Calculated properties

With r2SCANh, we obtain for Ba4Cu3ScO8 (I4/mmm) a volume of the conventional unit cell of 506.9 Å³, a number of atoms in the cell of 32 and a volume per atom of 15.84 Å³.

With r2SCAN+rVV10, we obtain for Tl2Hg3Br8 (C2/m) a volume of the conventional unit cell (Z = 2) of 892.3 Å³.

Calculations on CsGe2Br5 (P2_1/m) with HSE06+D3 yield a cell volume (16 atoms) of 528.0 Å³.

With optB88-vdW, we obtain for SrO2 (Cmcm) (remark: doubtful: it relaxed to a cell whose proportions differ from the given one's by over 8%) a cell volume of 205.7 Å³ and a number of formula units Z of 4.